Task: estimate the r²SCAN result for Pd₂SnBi in Pbcm.
Answer: ρλ product along the least favorable axis 14.3 ×10⁻¹⁶ Ω m²

Q: What does r²SCAN give for SrAg₂ZnSn in Imm2?
A: The ρλ product along the least favorable axis is 22.4 ×10⁻¹⁶ Ω m².

Task: estimate the r²SCAN result for PdAg₄Sn in C2/m.
Answer: ρλ product along the least favorable axis 13.2 ×10⁻¹⁶ Ω m²

Task: estimate the r²SCAN result for Sr2Ni3PdAs4 in P-4m2.
Answer: ρλ product along the least favorable axis 29.0 ×10⁻¹⁶ Ω m²

Q: What does r²SCAN give for Co₆NiPt₅ in Immm?
A: The ρλ product along the least favorable axis is 11.2 ×10⁻¹⁶ Ω m² and the spin polarization of the current is 54 %.

Task: estimate the r²SCAN result for Ba₂PdGa₃Ge₄ in P4̄m2.
Answer: ρλ product along the least favorable axis 124 ×10⁻¹⁶ Ω m²

Task: estimate the r²SCAN result for Cu₃NiCr₈S₁₆ in R3m.
Answer: ρλ product along the least favorable axis 60.2 ×10⁻¹⁶ Ω m² and spin polarization of the current 2 %

Q: What does r²SCAN give for Mn₂FeB₂ in P4/mbm?
A: The ρλ product along the least favorable axis is 12.8 ×10⁻¹⁶ Ω m² and the spin polarization of the current is 5 %.

Q: What does r2SCAN+rVV10 give for Ag₂SiTe₃ in Imm2?
A: The ρλ product along the least favorable axis is 398 ×10⁻¹⁶ Ω m².

Task: estimate the r²SCAN result for PaRuP in P6̄m2.
Answer: ρλ product along the least favorable axis 31.6 ×10⁻¹⁶ Ω m²

Q: What does r²SCAN give for In₈As in I4/mmm?
A: The ρλ product along the least favorable axis is 12.5 ×10⁻¹⁶ Ω m².

Q: What does r2SCAN+rVV10 give for La₅AuSe₄ in Immm?
A: The ρλ product along the least favorable axis is 49.3 ×10⁻¹⁶ Ω m².

Q: What does r²SCAN give for Sc₅Zr₄N₁₀ in C2/m?
A: The ρλ product along the least favorable axis is 50.0 ×10⁻¹⁶ Ω m².

Task: estimate the r²SCAN result for Co₄Si₅ in P2₁/m.
Answer: ρλ product along the least favorable axis 91.8 ×10⁻¹⁶ Ω m²

Q: What does r²SCAN give for Mg3Au3Zn2 in Immm?
A: The ρλ product along the least favorable axis is 10.5 ×10⁻¹⁶ Ω m².

Task: estimate the r²SCAN result for La2Ni5Al5 in Pm.
Answer: ρλ product along the least favorable axis 46.7 ×10⁻¹⁶ Ω m²